Q: What does r²SCAN+rVV10 give for HfTe [P4/nmm]?
A: The states at the Fermi level per eV per atom of its element (Hf 5d) is 0.91, the states at the Fermi level per eV per atom of its element (Te 5s) is 0.015 and the states at the Fermi level per eV per atom of its element (Te 5p) is 0.10.

Q: What does HSE06 hybrid DFT give for Cs2PrNpO6 [Fm-3m] (remark: 4f levels left out)?
A: The computed least direct gap is 3.03 eV, the computed band gap with spin-orbit coupling is 2.55 eV and the computed least direct gap with spin-orbit coupling is 2.57 eV.

Task: estimate the r2SCAN meta-GGA result for ScNiF6 [R-3] (at 1.5 GPa).
Answer: lowest optical phonon at the zone centre (negative if imaginary) 144.6 cm⁻¹

Task: estimate the r²SCAN+rVV10 result for Al(NO3)3·6H2O [C2/c].
Answer: computed band gap 4.2 eV

Task: estimate the r2SCAN meta-GGA result for MoSI [F-43m].
Answer: distance to the next valence band 0.00 eV

Q: What does HSE06 hybrid DFT give for alpha-PbO?
A: The computed band gap is 1.9 eV.
As measured, it has a band gap of 1.9 eV (litharge (α, tetragonal)).

Task: estimate the HSE06 hybrid DFT result for Ag3(PF6)Br2 [C2/m].
Answer: computed least direct gap 3.20 eV and computed band gap with spin-orbit coupling 3.18 eV

Task: estimate the r²SCAN+U result for olivine LiMnAsO4.
Answer: electron density of states mass 0.47 m_e, effective density of conduction states at 300 K 8.1e+18 per cm³, distance to the next conduction band of its spin 1.14 eV, hole mass 13 m_e, hole density of states mass 11 m_e and effective density of valence states at 300 K 9.4e+20 per cm³

Task: estimate the r²SCAN+U result for Cs2PaNp3O12 [P-1].
Answer: nearest neighbours (Np–O) 1.95 Å, nearest neighbours (Pa–O) 2.10 Å and nearest neighbours (Cs–O) 3.37 Å

Task: estimate the r²SCAN+D3(BJ) result for InBiS [C2/m].
Answer: formation energy -0.5 eV/atom

Q: What does r²SCAN+U give for V6O13 [C2/m]?
A: The interband ε2 (3 eV) is 2.9 and the interband ε2 (5 eV) is 7.2.

Q: What does r2SCAN meta-GGA give for Y7Ir2Te2 [Imm2]?
A: The bulk modulus is 68 GPa.